Simulation summary

Task: estimate the DFT (r2SCAN) result for Bi$_2$Pt$_7$CaP$_2$ [#139].
Answer: free-carrier plasma energy without interband screening 4.24 eV, lowest unscreened intraband plasma energy over electric-field directions 3.37 eV, lowest bulk plasmon energy 15.35 eV, −Re(ε)/Im(ε) at a wavelength of 633 nm 0.04, solar energy absorption of an opaque layer 37 % and visible light transmittance of a 10 nm film 17 %

Q: What does DFT (r2SCAN) give for Au6Zn8Ge [R-3]?
A: The elastic constant C$_{11}$ is 143 GPa, the elastic constant C$_{12}$ is 94.0 GPa, the elastic constant C$_{13}$ is 84.7 GPa, the elastic constant C$_{33}$ is 161 GPa, the elastic constant C$_{44}$ is 28.3 GPa and the elastic constant C$_{14}$ is -0.3 GPa.

Task: estimate the DFT (r2SCAN) result for Al$_9$Ni$_4$Sc$_{11}$ [#65].
Answer: Sc 3d electron count per atom (filled states) 1.9, DOS-weighted average of E − E$_F$ over occupied Sc 3d states -1.89 eV, Ni 3d electron count per atom (filled states) 8.9, DOS-weighted average of E − E$_F$ over occupied Ni 3d states -2.30 eV, Al 3p electron count per atom (filled states) 2.5 and DOS-weighted average of E − E$_F$ over occupied Al 3p states -2.51 eV

Task: estimate the DFT (r2SCAN) result for ZnPd$_9$V$_2$ [#123].
Answer: average Bader volume of V 10.0 Å³, average Bader volume of Pd 15.9 Å³ and average Bader volume of Zn 11.5 Å³

Task: estimate the DFT (r2SCAN) result for ordered Cs$_{0.5}$Na$_{0.5}$H [#129].
Answer: ΔH$_f$ -0.27 eV/atom

Q: What does MS-PBEl give for ZrKCsF$_6$ [#149]?
A: The ΔH$_f$ is -3.36 eV/atom.

Q: What does HSE06 + SOC give for electrons in As$_2$Te$_2$Se [#166]?
A: The S at carrier concentration 1e+18 cm⁻³ and T = 900 K is -239 μV K⁻¹, the S at carrier concentration 1e+19 cm⁻³ and T = 900 K is -356 μV K⁻¹, the S at carrier concentration 1e+20 cm⁻³ and T = 900 K is -224 μV K⁻¹ and the S at carrier concentration 1e+21 cm⁻³ and T = 900 K is -132 μV K⁻¹.

Q: What does r²SCAN+U shifted to the HSE06 gap give for V$_2$SrO$_5$ [#59]?
A: The zero-frequency electronic refractive index is 1.98, the ε$_∞$ is 3.91, the refractive index n (λ = 589 nm) is 2.03, the long-wavelength refractive-index anisotropy is 0.142, the birefringence value (Δn) at λ = 589 nm is 0.135 and the ν$_d$ is 24.

Task: estimate the DFT (r2SCAN) result for Ti5NbIn4 [P4/mmm].
Answer: plasma energy 2.65 eV, root-mean-square Fermi velocity 2.89 ×10⁵ m/s, ρ$_{0λ}$ product 22.7 ×10⁻¹⁶ Ω m², minimum plasma energy ħω_p 0.85 eV, plasma frequency along the direction where it is highest 3.19 eV and ρλ product along the best axis 15.8 ×10⁻¹⁶ Ω m²

Task: estimate the rVV10 result for C$_{50}$H$_{48}$N$_6$S$_2$ [#2].
Answer: volume 9.7 A^3/atom

Task: estimate the DFT (r2SCAN) result for Ni4ZnGa3 [P4/mmm].
Answer: ε″ (interband, 0.5 eV) 9.5, ε″ (interband, 0.75 eV) 3.4, ε″ (interband, 1 eV) 3.6, ε″ (interband, 1.25 eV) 5.6, ε″ (interband, 1.5 eV) 7.3 and ε″ (interband, 2 eV) 8.3

Q: What does HSE06+BSE give for Ba2Sr4TiO8 [I4/mmm]?
A: The binding energy of the first direct exciton is 0.736 eV and the n$_{BSE}$(589 nm) is 2.038.

Task: estimate the optB88-vdW result for Li$_6$S$_2$Se [#139] (+1.5% biaxial strain in the (001) plane, other dimensions held).
Answer: strain-induced change in total energy 1.902 meV/atom and mean in-plane stress σ$_∥$ (positive = tensile) 1.391 GPa

Task: estimate the DFT (r2SCAN) result for Lu2Ge2O7 [C2/m].
Answer: frequency of the highest polar LO mode 1029 cm-1

Task: estimate the r²SCAN+D3(BJ) result for LiH$_4$WNS$_4$ [#82].
Answer: ΔH$_f$ -0.67 eV/atom

Q: What does DFT (r2SCAN) give for Cu$_2$SrBaGe$_2$ [#164]?
A: The DOS(E$_F$) is 0.83 per eV per atom.

Task: estimate the r²SCAN + SOC result for holes in Be$_5$Pt [#216] (remark: The undoped crystal's own electrons and holes change the coefficient by 10 μV/K or more up to 10¹⁹ per cm³ at 300 K, up to 10²⁰ at 600 K and up to 10²⁰ at 900 K, and the second set's often at heavier doping and lower temperature too. Those values hang on the gap, and on giving electrons and holes the same relaxation time. HSE06 gives these bands a gap of 0.31 eV).
Answer: S at carrier concentration 1e+18 cm⁻³ and T = 900 K 80 μV K⁻¹, S at carrier concentration 1e+19 cm⁻³ and T = 900 K 85 μV K⁻¹, S at carrier concentration 1e+20 cm⁻³ and T = 900 K 122 μV K⁻¹ and S at carrier concentration 1e+21 cm⁻³ and T = 900 K 94 μV K⁻¹

Task: estimate the hybrid DFT (HSE06) result for Pt$_2$Ti$_3$Si [#123].
Answer: lowest q = 0 optical phonon frequency ν$_{opt}$ (minus sign if imaginary) 63.37 cm-1

Q: What does DFT (LDA) give for a neutral Sn-site vacancy in SnIr$_2$U$_2$ [#127] (30-atom cell)?
A: The DOS within ~0.4 eV of E$_F$ is 2.393 states/eV per atom, the spin polarization around the Fermi energy is 25.32 %, the total spin moment per cell is 6.694 μ_B and the maximum local spin moment is 0.589 μ_B.

Q: What does DFT (r2SCAN) give for ordered Si$_{0.5}$Sn$_{0.5}$ [#186] (-1.5% biaxial strain in the (0001) plane, other dimensions held) (remark: without LO-TO splitting)?
A: The highest Γ-point phonon frequency is 362 cm-1.

Task: estimate the r²SCAN+rVV10 result for CuAu-ordered InAlAs2 [P-4m2] (at 600 K).
Answer: κ$_L$,a 11 W/mK, lattice thermal conductivity along the b axis 11 W/mK and c-axis lattice thermal conductivity 8.4 W/mK

Task: estimate the hybrid DFT (HSE06) result for ScGa2AlN4 [P3m1] (-4.5% biaxial strain in the (0001) plane).
Answer: calculated band gap 3.49 eV

Q: What does r²SCAN+D4 give for tsumoite (BiTe)?
A: The G is 18 GPa and the elastic modulus (E) is 44 GPa.

Task: estimate the hybrid DFT (HSE06) result for SnLa$_2$SrO$_6$ [#146] (-1% biaxial strain in the (0001) plane).
Answer: volume 15.7 A^3/atom

Q: What does DFT (r2SCAN) give for ThGd$_2$P$_3$ [#71]?
A: The shortest Gd–P bond length is 2.88 Å and the shortest Th–P bond length is 2.90 Å.

Task: estimate the B1WC result for V$_2$Au$_2$MgBaO$_8$ [#147].
Answer: calculated E$_g$^dir 3.550 eV

Task: estimate the r²SCAN+rVV10 result for Al$_2$AuAgTe$_4$ [#82].
Answer: root-mean-square displacement of Ag along one axis at 298 K 0.175 Å, root-mean-square displacement of Au along one axis at 298 K 0.205 Å, root-mean-square displacement of Al along one axis at 298 K 0.120 Å and root-mean-square displacement of Te along one axis at 298 K 0.127 Å

Q: What does r²SCAN+rVV10 give for Ba3Cu2Sb4 [C2/m]?
A: The bulk elastic modulus is 41 GPa.

Q: What does BLYP give for Si substituting for As in CuAsSe [Pnma] (1 in 8)?
A: The DOS within ~0.4 eV of E$_F$ is 0.192 states/eV per atom.

Task: estimate the DFT (r2SCAN) result for Hf$_7$CaO$_{15}$ [#2].
Answer: electron m* at 8° relative to [01$\bar{1}$] 3.2 m₀, electron eff. mass (9° off the (100) normal) 10 m₀ and electron m* at 14° relative to [011] 12 m₀

Task: estimate the r²SCAN+rVV10 result for TcTlNaCl$_6$ [#163].
Answer: average Bader volume of Na 9.2 Å³, average Bader volume of Tl 31.8 Å³, average Bader volume of Tc 12.4 Å³ and average Bader volume of Cl 32.5 Å³

Task: estimate the r²SCAN+rVV10 result for Bi$_3$Se$_3$S [#11].
Answer: N(E$_F$) with SOC 0.32 per eV per atom